Computed values

At the DFT-PBE level, intermetallic BeAu (Pm-3m, No. 221) shows a conventional cell volume (Z = 1) of 25.99 Å³ and a volume per atom of 12.99 Å³.
At the DFT-r2SCAN level, Pt2PdSb (P4/mmm) shows a conventional cell volume (Z = 1) of 66.00 Å³.
At the DFT-r2SCAN level, Au3Cd4 (I-43d) shows a cell volume V (28 atoms) of 573.2 Å³ and a volume per atom of 20.47 Å³.
At the DFT-r2SCAN level, Mg5Sn4Bi (P4/mmm) shows a conventional cell volume of 241.2 Å³, a number of formula units Z of 1 and a volume per atom of 24.12 Å³.
At the DFT-PBEsol level, intermetallic ZrAuGa (P6_3mc, No. 186) shows a unit cell volume of 108.6 Å³, a number of formula units Z of 2 and a volume per atom of 18.10 Å³.
At the DFT-r2SCAN level, the calcium bismuth chloride Ca2BiCl (I4_1/amd, No. 141) shows a conventional cell volume (16 atoms) of 491.5 Å³.
At the GFN1-xTB (tight binding) level, Ge3Si (P3m1, No. 156) shows a unit cell volume of 189.9 Å³ and a number of formula units Z of 2.
According to rev-vdW-DF2, intermetallic RhPt2Zn (Cmmm, No. 65) has a unit cell volume of 116.9 Å³, a number of formula units Z of 2 and a volume per atom of 14.62 Å³.
At the r²SCAN+rVV10 level, the lithium promethium samarium telluride Li3PmSm2Te6 (C2/m, No. 12) shows a volume of the unit cell (Z = 2) of 707.5 Å³.
According to DFT-PBE, calcite-type cobalt carbonate has a unit cell volume (hexagonal axes) of 286.5 Å³, a number of atoms in the cell of 30 and a volume per atom of 9.550 Å³.
According to MACE-MPA-0 (machine-learned potential), the lithium scandium sulfide LiScS2 (P-6m2, No. 187) has a volume of the unit cell of 84.64 Å³ and a number of atoms in the cell of 4.
According to DFT-r2SCAN, intermetallic Ti5Al11 (P4mm, No. 99) has a unit cell volume (Z = 1) of 250.4 Å³.